Computed values

We ran r²SCAN+rVV10 on C10H12I8N2Te (C2/c) and found that its mean Bader charge (C) is 0.20 e, its mean Bader charge (H) is 0.18 e, its mean Bader charge (N) is -1.35 e, its mean Bader charge (Te) is 0.86 e and its mean Bader charge (I) is -0.30 e. When HfZrNi2Cu2Al2 (P-4m2) is calculated with DFT-r2SCAN, the mean Bader charge (Hf) is 1.51 e, the mean Bader charge (Zr) is 1.48 e, the mean Bader charge (Ni) is -1.48 e, the mean Bader charge (Cu) is -1.07 e and the mean Bader charge (Al) is 1.05 e. When LaAu2Ga2 (P4/nmm) is calculated with DFT-r2SCAN, the mean Bader charge (La) is 1.65 e, the mean Bader charge (Au) is -1.14 e and the mean Bader charge (Ga) is 0.31 e. When GaGeCl (Cmcm) is calculated with r²SCAN+rVV10, the mean Bader charge (Ga) is 0.81 e, the mean Bader charge (Ge) is -0.20 e and the mean Bader charge (Cl) is -0.61 e. When Ti4CoGa (P4/mcc) is calculated with DFT-r2SCAN, the mean Bader charge (Ti) is 0.88 e, the mean Bader charge (Co) is -2.06 e and the mean Bader charge (Ga) is -1.48 e. We ran DFT-r2SCAN on HgDy (Pm-3m) and found that its mean Bader charge (Dy) is 1.54 e and its mean Bader charge (Hg) is -1.54 e. We ran r²SCAN+rVV10 on PuCeBr5 (P2_1/m) and found that its mean Bader charge (Ce) is 1.81 e, its mean Bader charge (Pu) is 1.66 e and its mean Bader charge (Br) is -0.69 e. We ran r²SCAN+rVV10 on C17H19IrOS (P-1) and found that its mean Bader charge (Ir) is 0.59 e, its mean Bader charge (H) is 0.04 e, its mean Bader charge (C) is 0.00 e, its mean Bader charge (O) is -1.20 e and its mean Bader charge (S) is -0.20 e. We ran DFT-r2SCAN on Ir3Ca3Si8 (F-43m) and found that its mean Bader charge (Ca) is 1.32 e, its mean Bader charge (Ir) is -1.71 e and its mean Bader charge (Si) is 0.17 e. We ran r²SCAN+U on MnMgSi4O10 (P4/ncc) and found that its mean Bader charge (Mg) is 1.78 e, its mean Bader charge (Mn) is 1.57 e, its mean Bader charge (Si) is 3.35 e and its mean Bader charge (O) is -1.68 e. When PuYCaO6 (P-31c) is calculated with r²SCAN+U, the mean Bader charge (Ca) is 1.67 e, the mean Bader charge (Y) is 2.24 e, the mean Bader charge (Pu) is 2.74 e and the mean Bader charge (O) is -1.11 e. When Mn17Y2C2 (P1) is calculated with DFT-r2SCAN, the mean Bader charge (Y) is 1.72 e, the mean Bader charge (Mn) is -0.01 e and the mean Bader charge (C) is -1.65 e. We ran DFT-r2SCAN on TaRh2Ge (I4/mmm) and found that its mean Bader charge (Rh) is -0.63 e, its mean Bader charge (Ta) is 1.45 e and its mean Bader charge (Ge) is -0.19 e. When InLiKI3 (P2_1/m) is calculated with r²SCAN+rVV10, the mean Bader charge (K) is 0.83 e, the mean Bader charge (Li) is 0.89 e, the mean Bader charge (In) is 0.63 e and the mean Bader charge (I) is -0.78 e. We ran DFT-r2SCAN on Sc5Sb2P (Pnma) and found that its mean Bader charge (Sc) is 1.29 e, its mean Bader charge (Sb) is -2.04 e and its mean Bader charge (P) is -2.34 e. We ran DFT-r2SCAN on BaAg2Al (R-3m) and found that its mean Bader charge (Ba) is 1.25 e, its mean Bader charge (Ag) is -0.98 e and its mean Bader charge (Al) is 0.70 e. When Cu12Ni5Sr2 (R-3m) is calculated with DFT-r2SCAN, the mean Bader charge (Sr) is 1.34 e, the mean Bader charge (Ni) is -0.16 e and the mean Bader charge (Cu) is -0.16 e. When Ca2BaGeBr8 (P2/m) is calculated with r²SCAN+rVV10, the mean Bader charge (Ba) is 1.57 e, the mean Bader charge (Ca) is 1.58 e, the mean Bader charge (Ge) is 1.06 e and the mean Bader charge (Br) is -0.72 e. We ran r²SCAN+U on PuFr2Br6 (Fm-3m) and found that its mean Bader charge (Fr) is 0.88 e, its mean Bader charge (Pu) is 2.09 e and its mean Bader charge (Br) is -0.64 e. We ran DFT-r2SCAN on Pd8Mg2P (P4/mmm) and found that its mean Bader charge (Mg) is 1.62 e, its mean Bader charge (Pd) is -0.42 e and its mean Bader charge (P) is 0.09 e. We ran DFT-r2SCAN on AuAg5Pd6 (Cmmm) and found that its mean Bader charge (Pd) is -0.10 e, its mean Bader charge (Ag) is 0.15 e and its mean Bader charge (Au) is -0.19 e. When Ag3Ga2Al4 (P-1) is calculated with DFT-r2SCAN, the mean Bader charge (Ag) is -0.62 e, the mean Bader charge (Ga) is -0.32 e and the mean Bader charge (Al) is 0.63 e. We ran DFT-r2SCAN on Ga9Ir2Ca (P6/mmm) and found that its mean Bader charge (Ca) is 1.44 e, its mean Bader charge (Ir) is -1.42 e and its mean Bader charge (Ga) is 0.16 e. We ran r²SCAN+U on Cs3Pu2Cl9 (R-3c) and found that its mean Bader charge (Cs) is 0.89 e, its mean Bader charge (Pu) is 2.02 e and its mean Bader charge (Cl) is -0.75 e.